r2SCAN+rVV10 shifted to the HSE06 gap gives Ba3TiS5 (space group I4/mcm) a refractive index at 589 nm (across c) of 2.55 and a refractive index at 589 nm (along c) of 2.64.
DFT (r2SCAN) gives the (1 0 0) surface of Hf6Rh7Al16 (space group Fm-3m) (terminated by 4 Al over Hf and, on the other side, terminated by 4 Al over Hf4Rh3) a mean surface energy of 2.08 J/m² and a mean tensile surface stress averaged over directions of 1.2 N/m.
hybrid DFT (HSE06) predicts that a random solid solution of GdTixCr1−xO3 (x = 0.25) (space group Pnma) has a calculated band gap of 2.14 eV.
DFT (r2SCAN) gives a neutral vacancy on the Nb sublattice (V_Nb) in niobium monoxide (space group Pm-3m) (Nb-rich conditions) a unrelaxed formation energy of 2.16 eV and a change of net moment of 0.0 μB.